First-principles data

Q: What does r2SCAN give for ScPuF6 in Fm-3m?
A: The net magnetisation per formula unit is 5.00 Bohr magnetons.

Q: What does r2SCAN give for Hf2Co3Zn in R-3m?
A: The net moment per formula unit is 3.31 μB.

Task: estimate the r2SCAN result for Fe2Ni3 in I4/mmm.
Answer: magnetic moment 7.76 μB per formula unit

Task: estimate the r2SCAN result for WTiCo8Al2 in P3m1 (remark: another spin order may be lower).
Answer: net moment per formula unit 12.58 μB

Task: estimate the r2SCAN+D3 result for haydeeite (Cu3Mg(OH)6Cl2).
Answer: net moment per formula unit 3.00 μB

Task: estimate the r2SCAN+U result for LiTiVO4 in Imma, orthorhombic.
Answer: total spin moment per formula unit 0.00 μB

Q: What does PBE give for Pb2FeNbO6 in P4/mmm (remark: another spin order may be lower)?
A: The total magnetic moment is 4.24 μB per formula unit.

Q: What does r2SCAN+U give for O1-nickel dioxide in P-3m1, trigonal?
A: The magnetic moment per formula unit is 0.00 μB.